First-principles data

When SrScO5As in C2/c (temperature: 600 K) is calculated with DFT (r2SCAN), the third-order anharmonic force in classically sampled thermal configurations as a percent of the harmonic force is 23, the percentage of the inverse lifetime of heat-carrying phonons due to four-phonon collisions is 23 and the percentage of κ_lat carried by phonon coherences is 37. When BaZn2As2O8 in R-3 (temperature: 300 K) is calculated with DFT (r2SCAN), the third-order anharmonic force in classically sampled thermal configurations as a percent of the harmonic force is 16, the percentage of the inverse lifetime of heat-carrying phonons due to four-phonon collisions is 10 and the percentage of κ_lat carried by phonon coherences is 15. When LiInMo3O8 in P3m1 (at 300 K) is calculated with r2SCAN+U, the third-order anharmonic force in classically sampled thermal configurations as a percent of the harmonic force is 12, the percentage of the inverse lifetime of heat-carrying phonons due to four-phonon collisions is 2 and the percentage of κ_lat carried by phonon coherences is 2. We ran DFT (r2SCAN) on ScLaGe2O7 in C2 (temperature: 600 K) and found that its third-order anharmonic force in classically sampled thermal configurations as a percent of the harmonic force is 22, its percentage of the inverse lifetime of heat-carrying phonons due to four-phonon collisions is 23 and its percentage of κ_lat carried by phonon coherences is 29. When Ca5Sb3F in I4/mcm (temperature: 600 K) is calculated with r2SCAN+rVV10, the third-order anharmonic force in classically sampled thermal configurations as a percent of the harmonic force is 25, the percentage of the inverse lifetime of heat-carrying phonons due to four-phonon collisions is 19 and the percentage of κ_lat carried by phonon coherences is 35. We ran DFT (r2SCAN) on perovskite GaDyO3 (temperature: 600 K) and found that its third-order anharmonic force in classically sampled thermal configurations as a percent of the harmonic force is 20, its percentage of the inverse lifetime of heat-carrying phonons due to four-phonon collisions is 12 and its percentage of κ_lat carried by phonon coherences is 20. When Mg30NiFeO32 (magnesium nickel iron oxide) in P4/mmm (temperature: 600 K) is calculated with r2SCAN+U, the third-order anharmonic force in classically sampled thermal configurations as a percent of the harmonic force is 18 and the percentage of the inverse lifetime of heat-carrying phonons due to four-phonon collisions is 7. When Gd5Ru2O12 (gadolinium ruthenium oxide) in C2/m (temperature: 600 K) is calculated with DFT (r2SCAN), the third-order anharmonic force in classically sampled thermal configurations as a percent of the harmonic force is 21, the percentage of the inverse lifetime of heat-carrying phonons due to four-phonon collisions is 6 and the percentage of κ_lat carried by phonon coherences is 12.